Calculated properties

With PET-MAD-S 1.6 (machine-learned potential), we obtain for GaCdBaGe₂ (I4̄m2, #119) (remark: doubtful: it relaxed to a cell whose proportions differ from the given one's by over 8%) a volume per atom of 24.3 Å3/atom.

Calculations on Y₂Rb₃SbTe₆ (C2/m, #12) with r2SCAN+rVV10 yield an average partial charge on rubidium by Bader partitioning of 0.77 e, an average partial charge on yttrium by Bader partitioning of 1.88 e, an average partial charge on antimony by Bader partitioning of 0.77 e and an average partial charge on tellurium by Bader partitioning of -1.14 e.

Calculations on La2Ir3PdAl4 (P-4m2) with r²SCAN yield a ρ × λ (worst axis) of 25.1 ×10⁻¹⁶ Ω m².

Calculations on Ni₃CoP₂ (Ibam, #72) with r²SCAN yield a 44 component of the elastic stiffness tensor in Voigt notation of 30.6 GPa, a 55 component of the elastic stiffness tensor in Voigt notation of 62.7 GPa and a 66 component of the elastic stiffness tensor in Voigt notation of 32.2 GPa.

With r2SCAN + SOC, we obtain for BaLa2Cr2O7 (I4/mmm) an orbital moment μL of Cr for spins parallel to the c axis of -0.023 Bohr magnetons and an orbital magnetic moment of chromium with spins along [110] of -0.024 Bohr magnetons.

With G0W0+BSE, we obtain for Zn₂CsBO₃Cl₂ (R32, #155) (-1.5% equibiaxial strain in (0001)) an Eb (lowest direct exciton) of 1.057 eV, a first bright exciton energy EX of 6.153 eV and a BSE refractive index at 589 nm of 1.603.

With r2SCAN+rVV10, we obtain for amorphous Hf₂₂.₅Sr₁₆.₃O₆₁.₂ (remark: a learned potential made the glass; this method failed its lab check; its conductivities tend to be low) an Allen–Feldman thermal conductivity κAF at 300 K of 0.665 W/(m K) and a thermal diffusivity κ/(ρc) at 300 K of 0.300 mm²/s.

Calculations on K2NpTe3 (C2/m) with r2SCAN+rVV10 yield an electron effective mass me* at 2° from a of 9.1 m_0, an electron effective mass along the b axis of 12 m_0 and a conduction-band effective mass at 2° from the normal to the (001) plane of 38 m_0.

Calculations on Mg₄LaSr₃ (P4/mmm, #123) with r²SCAN yield a width of the hyperbolic region of 0.00 eV and an average interband ε₂ between 800 and 2500 nm of 31.

Calculations on I4/mmm WSi₂(001) deposited on P6/mmm MgB₂(101̄1) with r2SCAN+rVV10 yield an ideal work of separation of 2.96 J/m², a shortest distance across the interface of 2.02 Å and a contact potential of 1.07 eV.

Calculations on Al₂PSbO₈ (Cmmm, #65) with LDA (remark: without LO-TO splitting) yield a highest-frequency Γ mode without LO–TO splitting of 886 cm-1.

Calculations on CuNiSr₂Ge₄ (Amm2, #38) with r²SCAN yield a modulus of elasticity in shear of 42.0 GPa, an elastic modulus of 105 GPa, a Poisson's ratio of 0.26, a crystal density of 6.04 g/cc, a modulus of hydrostatic compression of 70.4 GPa and a universal anisotropic index of 0.27.

Calculations on Nb₂AgO₆ (P2₁/c, #14) with r²SCAN yield a mean Bader atomic volume of silver of 14.8 Å3, a mean Bader atomic volume of niobium of 9.1 Å3 and a mean Bader atomic volume of oxygen of 13.1 Å3.

Calculations on Ag on Ga's site in Ag2GaAlO4 (P-3m1) (in equilibrium with the phases into which the crystal would decompose) with r2SCAN with HSE06 band edges yield a defect formation energy at the valence band maximum (q = 0) of 2.24 eV, a defect formation energy at the valence band maximum (q = -1) of 4.03 eV and a defect formation energy at the valence band maximum (q = -2) of 6.57 eV.

With r2SCAN+DMFT at 600 K with a fixed double counting, paramagnetic, we obtain for Zn₂MnAs₂ (R3̄m, #166) (double counting: fixed, bands: r2scan, kelvin: 600) an energy gap from paramagnetic DMFT of 0.0 eV, a maximum persistent local magnetic moment along one axis in the paramagnetic state (DMFT) of 4.28 Bohr magnetons and a largest DMFT instantaneous on-site magnetic moment (z component) of 4.34 Bohr magnetons.

With HSE, we obtain for WAcN₃ (R3c, #161) a calculated Eg of 1.75 eV.